Computed values

Crystal  Symmetry  Functional  Remark  Ratio of the best direction's lattice thermal conductivity to the worst's at 300 K by the Boltzmann equation in r2SCAN  Lattice thermal conductivity in its worst direction at 300 K by the Boltzmann equation in r2SCAN [W/(m K)]  Mean lattice thermal conductivity in r2SCAN at 300 K [W/(m K)]
SrV2O5  Pmmn  Boltzmann equation in r2SCAN  without scattering by spins  2.19  4.36  6.87
TiCrPdO6  P4_2nm  Boltzmann equation in r2SCAN  without scattering by spins  1.25  4.83  5.64